Calculated properties

Compound	Space group	Functional	Remark	Result
BeLiSb	#186	DFT (r2SCAN)	signs depend on the cell's orientation	piezoelectric stress coefficient (e15) 0.02 C/m²; piezoelectric stress coefficient (e31) -0.30 C/m²; piezoelectric stress coefficient (e33) 0.77 C/m²
IrMnBaO6	#149	r²SCAN+U and HSE06	signs depend on the cell's orientation	piezoelectric stress coefficient (e14) -0.17 C/m²; piezoelectric stress coefficient (e22) 0.06 C/m²
BaNiF4	Cmc21	r²SCAN+U and HSE06	signs depend on the cell's orientation	piezoelectric stress coefficient (e15) 0.00 C/m²; piezoelectric stress coefficient (e24) 0.59 C/m²; piezoelectric stress coefficient (e31) -0.03 C/m²; piezoelectric stress coefficient (e32) -0.20 C/m²; piezoelectric stress coefficient (e33) -0.58 C/m²
Mo2TiSr3O9	#5	r²SCAN+U and PBEsol+U	signs depend on the cell's orientation	piezoelectric stress coefficient (e34) 0.26 C/m²; piezoelectric stress coefficient (e36) -0.16 C/m²
MnTiVSe2S2	Cm	r²SCAN and PBEsol+U	signs depend on the cell's orientation	piezoelectric stress coefficient (e11) 0.25 C/m²; piezoelectric stress coefficient (e12) -0.12 C/m²; piezoelectric stress coefficient (e13) -0.57 C/m²; piezoelectric stress coefficient (e15) -0.10 C/m²; piezoelectric stress coefficient (e24) -0.13 C/m²; piezoelectric stress coefficient (e26) 0.06 C/m²
BaCoRuO6	P312	r²SCAN+U and HSE06	signs depend on the cell's orientation	piezoelectric stress coefficient (e14) -0.09 C/m²; piezoelectric stress coefficient (e22) -0.26 C/m²
LaBiO2S	P3m1	DFT (r2SCAN)	signs depend on the cell's orientation	piezoelectric stress coefficient (e15) -1.59 C/m²; piezoelectric stress coefficient (e22) 0.47 C/m²; piezoelectric stress coefficient (e31) -0.58 C/m²; piezoelectric stress coefficient (e33) -0.09 C/m²
BaSi7N10	Pc	DFT (r2SCAN)	signs depend on the cell's orientation	piezoelectric stress coefficient (e11) -0.11 C/m²; piezoelectric stress coefficient (e12) 0.21 C/m²; piezoelectric stress coefficient (e13) -0.04 C/m²; piezoelectric stress coefficient (e15) -0.15 C/m²; piezoelectric stress coefficient (e24) 0.07 C/m²; piezoelectric stress coefficient (e26) -0.06 C/m²